| formula | symmetry | theory | remark | result |
|---|---|---|---|---|
| PbVO₂ | R-3m | r2SCAN+SOC | another spin order may be lower | net moment 1.84 μB per formula unit |
| Ti₃₆YSi₁₇N₁₈ | P-6m2 | r2SCAN meta-GGA | - | net moment 0.00 μB/formula unit |
| Pd₂K₃H₃ | R-3m | r2SCAN meta-GGA | - | magnetic moment 0.00 μB/formula unit |
| CoTi₁₆Si₃₁ | C2 | r2SCAN meta-GGA | the magnetic order is undecided | magnetic moment per formula unit 1.85 μB |
| Be₄N₂Se | Fd-3m | r2SCAN meta-GGA | - | net magnetic moment 0.00 μB/formula unit |
| Lu2CoRu3 | R-3m | r2SCAN meta-GGA | - | total magnetic moment 0.84 μB per formula unit |
| Ir₄Mn | I4/m | r2SCAN meta-GGA | - | net moment 0.00 μB/formula unit |
| RuCaBaBO₆ | F-43m | SCAN | not the ground state | total magnetic moment 3.00 μB/formula unit |
| Hf₆Sc₂₃MgCsSe₃₂S₁₆ | P2/m | r2SCAN+rVV10 | - | magnetic moment 0.00 μB per formula unit |
| Ta₂ZrB₄ | Immm | r2SCAN meta-GGA | - | net magnetic moment 0.00 μB per formula unit |
| MgSn2F10·2H2O | P-1 | r2SCAN+rVV10 | - | total magnetic moment 0.00 μB per formula unit |
| PbBiSe2Br | C2/m | HSE06 hybrid DFT | - | total magnetic moment per formula unit 0.00 μB |